crystal & symmetry & theory & result \\
\hline
LiMgTeI & R3m, no. 160 & DFT-PBEsol & cell volume V (hexagonal axes) 393.5 Å³; number of formula units Z 3 \\
SnGe₂STe₂ & P-3m1, no. 164 & DFT-PBEsol & volume of the unit cell 149.3 Å³; number of formula units Z 1 \\